HSE06 predicts that trigonal In11Ga12Sn2P23 (No. 156) has a magnetic moment per formula unit of 0.00 μB.
PBEsol gives tetragonal Pu2Pt2Pb (No. 127) (remark: another spin order may be lower) a magnetic moment of 10.25 μB/formula unit.
r2SCAN gives rhombohedral K3PrS3 (No. 167) (remark: 4f moments left out) a net magnetic moment of 0.00 μB per formula unit.
PBE gives orthorhombic AuMn2FeO4 (No. 47) (remark: another spin order may be lower) a total magnetic moment of 10.74 μB/formula unit.
r2SCAN gives tetragonal CaCoFeGe2 (No. 119) (remark: other calculations of this phase find no net moment) a net moment of 3.79 μB/formula unit.
r²SCAN+rVV10 gives monoclinic BPF6 (No. 8) a total spin moment of 0.00 μB/formula unit.
optPBE-vdW predicts that hexagonal Ni8PdAu3 (No. 187) (remark: another spin order may be lower) has a total spin moment per formula unit of 4.19 μB.
r²SCAN+rVV10 gives monoclinic BiInS2 (No. 11) a total magnetic moment per formula unit of 0.00 μB.
MS0 gives rhombohedral CsCrTe2 (No. 166) (remark: other calculations of this phase find no net moment) a magnetic moment of 3.0 μB/formula unit.
r2SCAN predicts that YFe2Ge2 (I4/mmm) (remark: doubtful: it relaxed to a cell whose proportions differ from the given one's by over 8%) has a net moment of 5.29 μB per formula unit.
r2SCAN gives cubic V2SiO4 (No. 227) a total spin moment per formula unit of 0.00 μB.
HSE06 gives cubic MnAl (No. 221) (remark: another spin order may be lower) a magnetic moment of 3.55 μB/formula unit.
PBE gives orthorhombic Cs4PtI2 (No. 65) a total spin moment of 0.00 μB/formula unit.
r2SCAN predicts that hexagonal ZrMn6Sn6 (No. 191) has a net magnetic moment of 0.00 μB per formula unit.
r2SCAN predicts that orthorhombic Sr5O3 (No. 63) has a magnetic moment per formula unit of 0.00 μB.
r2SCAN predicts that OsTe2 (Pa-3) has a total spin moment of 0.00 μB per formula unit.
r²SCAN+U predicts that triclinic GdFe15InSi15O48 (No. 1) (remark: the magnetic order is undecided) has a total magnetic moment of 5.00 μB per formula unit.
r²SCAN+rVV10 gives FePd2Pt2 (Cm) (remark: another spin order may be lower) a net magnetic moment of 4.69 μB/formula unit.
rVV10 gives trigonal VZr2S3Se3 (No. 156) (remark: another spin order may be lower) a magnetic moment per formula unit of 1.05 μB.
r²SCAN+rVV10 predicts that K3Au (Cmce) has a total magnetic moment of 0.00 μB/formula unit.
r2SCAN gives cubic Li3InN2 (No. 206) a total magnetic moment of 0.00 μB/formula unit.
PBE gives orthorhombic Rb2Pd3Se4 (No. 69) a magnetic moment per formula unit of 0.00 μB.
r²SCAN+rVV10 predicts that SnReS4 (C2/m) (remark: another spin order may be lower) has a magnetic moment of 2.63 μB per formula unit.
r2SCAN predicts that tetragonal Ag2CdGeS4 (No. 111) has a net moment of 0.00 μB/formula unit.